Simulation summary

Within r2SCAN, As1 C2 S3 Sc6 [C2/m, monoclinic] is found to have an elastic constant C44 of 99.7 GPa, an elastic constant C55 of 81.3 GPa, an elastic constant C66 of 77.9 GPa, an elastic constant C15 of 4.6 GPa, an elastic constant C25 of -1.9 GPa and an elastic constant C35 of 0.9 GPa. Ba3 La1 Nb2 O9 [P-3m1, trigonal] was studied in r2SCAN, where its elastic constant C11 equals 224 GPa, its elastic constant C12 equals 88.7 GPa, its elastic constant C13 equals 98.0 GPa, its elastic constant C33 equals 153 GPa, its elastic constant C44 equals 76.3 GPa and its elastic constant C14 equals -18.1 GPa. gammaII-lithium iron silicate was studied in r²SCAN+U, where its elastic constant C11 equals 135 GPa, its elastic constant C12 equals 88.4 GPa, its elastic constant C13 equals 45.6 GPa, its elastic constant C22 equals 244 GPa, its elastic constant C23 equals 61.8 GPa and its elastic constant C33 equals 102 GPa. beryllium sulphide [P63mc, hexagonal] was studied in r2SCAN, where its elastic constant C11 equals 197 GPa, its elastic constant C12 equals 56.1 GPa, its elastic constant C13 equals 38.8 GPa, its elastic constant C33 equals 215 GPa and its elastic constant C44 equals 62.0 GPa. Within r2SCAN, BaIrGa6 [P4/mmm] is found to have an elastic constant C11 of 136 GPa, an elastic constant C12 of 43.0 GPa, an elastic constant C13 of 56.5 GPa, an elastic constant C33 of 125 GPa, an elastic constant C44 of 35.7 GPa and an elastic constant C66 of 35.7 GPa. BPSe4 [I222] was studied in r²SCAN+rVV10 (remark: elastically unstable), where its elastic constant C44 equals 13.5 GPa, its elastic constant C55 equals 4.1 GPa and its elastic constant C66 equals -0.7 GPa. Within r²SCAN+rVV10, Bi1 Hg1 N1 [C2/m, monoclinic] is found to have an elastic constant C11 of 52.9 GPa, an elastic constant C12 of 32.9 GPa, an elastic constant C13 of 3.5 GPa, an elastic constant C22 of 58.6 GPa, an elastic constant C23 of 3.8 GPa and an elastic constant C33 of 9.4 GPa. Within r²SCAN+rVV10, Nb1 S4 V1 [Pm, monoclinic] is found to have an elastic constant C44 of 12.1 GPa, an elastic constant C55 of 11.6 GPa, an elastic constant C66 of 61.0 GPa, an elastic constant C15 of -2.9 GPa, an elastic constant C25 of 2.7 GPa and an elastic constant C35 of 0.3 GPa.